According to r²SCAN, Cu2Re3N6 (space group P63/mcm) has a magnetic moment of 0.00 μB/formula unit.

At the r²SCAN level, Sc2MnNi2 (space group Immm) (remark: not the ground state) shows a net magnetic moment of 3.71 μB per formula unit.

At the r²SCAN level, Na2FeSiS4 (space group I-4, #82) shows a total magnetic moment of 0.00 μB per formula unit.

At the r²SCAN level, ScNbN2 (space group R-3m, #166) shows a magnetic moment per formula unit of 0.00 μB.

At the r²SCAN level, Sc6Ni16Si7 G-phase (remark: the magnetic order is undecided) shows a total spin moment per formula unit of 1.01 μB.

At the r²SCAN level, awaruite (FeNi3) shows a total magnetic moment of 5.31 μB per formula unit.

At the r2SCAN+rVV10 level, Sr4OBr6 (space group P63mc, #186) shows a net magnetic moment per formula unit of 0.00 μB.

According to r²SCAN, La3Y9Sc7Al12SbO48 (space group R3, #146) has a net magnetic moment of 0.00 μB/formula unit.

At the r2SCAN+U level, Na4NiRuO6 (space group C2, #5) shows a net moment per formula unit of 0.00 μB.

At the r2SCAN+U level, La4NiO8 (space group Cmmm, #65) shows a net moment per formula unit of 0.00 μB.

At the r²SCAN level, ErY2CuO6 (space group P1, #1) (remark: 4f moments left out) shows a total magnetic moment per formula unit of 0.00 μB.

At the vdW-DF-cx level, CoCuAl (space group P21/m, #11) (remark: another spin order may be lower) shows a total magnetic moment per formula unit of 1.35 μB.

According to GGA-PBE, G-phase Ta6Fe16Si7 (space group Fm-3m) has a magnetic moment of 0.00 μB per formula unit.

According to r2SCAN+rVV10, Cs3Ni3In5 (space group R-3m, #166) has a magnetic moment of 0.00 μB per formula unit.

According to r2SCAN+rVV10, SrYAgS3 (space group C2/m) has a magnetic moment per formula unit of 0.00 μB.

According to r2SCAN+rVV10, As4TeSe5 (space group Cm, #8) has a net magnetic moment of 0.00 μB per formula unit.

At the r²SCAN level, Au3RhCl6 (space group R-3, #148) shows a total magnetic moment of 0.00 μB/formula unit.

According to LAK, rhombohedral CuFeO2 (remark: in its own antiferromagnetic order) has a net magnetic moment of 0.00 μB per formula unit.

At the r²SCAN level, Li5BiMgSn5O16 (space group C2221) shows a magnetic moment of 0.00 μB per formula unit.

At the r²SCAN level, LiMgAl (space group Fddd, #70) shows a total magnetic moment of 0.00 μB/formula unit.

According to GGA-PBEsol, TiCu3O4 (space group P2/m, #10) (remark: other calculations of this phase find no net moment) has a magnetic moment of 0.92 μB per formula unit.

According to rev-vdW-DF2, FeCl2 (space group Fm-3m) (remark: not the ground state) has a net moment of 4.00 μB per formula unit.

At the r2SCAN+U level, Tl2Fe2O7 (space group R-3m) shows a magnetic moment per formula unit of 7.97 μB.

According to HSE, ThO(CO3) (space group Amm2, #38) has a net magnetic moment of 0.00 μB per formula unit.

At the r2SCAN+rVV10 level, LiSn2Se3 (space group C2/m, #12) shows a net magnetic moment of 0.00 μB/formula unit.

According to r²SCAN, Sn3CoNi12 (space group P4/mmm, #123) (remark: another spin order may be lower) has a net magnetic moment per formula unit of 5.19 μB.

At the GGA-PBEsol level, TiWAl10 (space group P312) shows a magnetic moment of 0.00 μB per formula unit.

At the r²SCAN level, YSc8 (space group I4/mmm, #139) shows a magnetic moment of 8.32 μB/formula unit.

At the r2SCAN+rVV10 level, Ba6N3HI2 (space group P-3m1, #164) shows a net moment of 0.00 μB/formula unit.

At the r2SCAN+rVV10 level, Ag8Cd4Si4Te7Se8S (space group P1) shows a magnetic moment of 0.00 μB/formula unit.

At the rVV10 level, ZrWCoSi2 (space group I-4m2, #119) (remark: another spin order may be lower) shows a magnetic moment per formula unit of 1.15 μB.

At the r2SCAN+D4 level, NbSeBr (space group R3m) (remark: the magnetic order is undecided) shows a magnetic moment of 0.50 μB per formula unit.